Calculated properties

crystal  space group  case  method  remark  ΔE_sub [eV]
Nb6PtAg  Pm-3  Li substituting for Ag, 1 in 4  PET-OMAD-S (machine-learned potential)  -  0.3
RuSn2  I4/mcm, no. 140  substitutional rhodium impurity at the ruthenium site (RhRu), 1 in 8  r²SCAN  -  -0.9
Mn2Co21B6  Fm-3m, no. 225  substitutional copper impurity at the cobalt site (CuCo) (3-fold site), 1 in 21  SOGGA11  doubtful: it includes the strain energy of another functional's geometry  0.6
Hf4S3Se5  P3m1, no. 156  substitutional phosphorus impurity at the selenium site (PSe) (site 4 of 5), 1 in 20  r²SCAN+D3(BJ)  -  2.2
D019 WIr3  P63/mmc  Ru substituting for W, 1 in 6  r²SCAN+D3(BJ)  -  1.7
W2FeB2  P4/mbm, no. 127  substitutional carbon impurity at the boron site (CB), 1 in 12  DFT-LDA  doubtful: it includes the strain energy of another functional's geometry  1.9
Zr5P2S4  R-3m  C substituting for P, 1 in 6  DFT-LDA  doubtful: it includes the strain energy of another functional's geometry  1.4
MgCd6Se3Te4  R3m, no. 160  substitutional indium impurity at the cadmium site (InCd) (site 5 of 6), 1 in 18  WC  doubtful: it includes the strain energy of another functional's geometry  0.5